We ran GGA-PBEsol on MnFe4Al3 (P4/mmm) (remark: doubtful: the run may have ended in a false, metastable or unconverged electronic or spin state) and found that its net magnetization is 0.2 μB per atom.

We ran HSEsol on MoBe$_{16}$Sn$_{7}$Ge$_{8}$As$_{32}$ (P-4) (remark: the magnetic order is undecided) and found that its net magnetization is 0.0 μB per atom.

When Ag2PdF5 (C2/c) is calculated with r2SCAN meta-GGA, the net magnetization is 0.0 μB per atom.

When MnPdTe (F-43m) is calculated with r2SCAN meta-GGA, the net magnetization is 0.0 μB per atom.

When BaFe$_{12}$O$_{19}$ (P6$_{3}$/mmc) is calculated with r2SCAN+U, the net magnetization is 0.6 μB per atom. In experiments on it, the saturation moment per atom is 0.625 μB (M-type hexaferrite, low temperature).

When Re$_{2}$Se$_{3}$Te (P$\bar{6}$m2, hexagonal) is calculated with rev-vdW-DF2, the net magnetization is 0.1 μB per atom.

We ran r2SCAN+U+rVV10 on RbMgVBr$_{6}$ (C2) and found that its net magnetization is 0.2 μB per atom.

We ran r2SCAN meta-GGA on Nb3WIr2Pt6 (Amm2) and found that its net magnetization is 0.0 μB per atom.

We ran r2SCAN meta-GGA on CsPd$_{2}$F$_{5}$ (Imma) and found that its net magnetization is 0.0 μB per atom.

When Hf2Ta2B2C3 (P-3m1) is calculated with r2SCAN meta-GGA, the net magnetization is 0.0 μB per atom.

We ran r2SCAN+rVV10 on TaNi$_{2}$Se$_{3}$ (P2$_{1}$/m) and found that its net magnetization is 0.0 μB per atom.

When AgCrO$_{2}$F$_{2}$ (P2$_{1}$/m) is calculated with r2SCAN+U, the net magnetization is 0.0 μB per atom.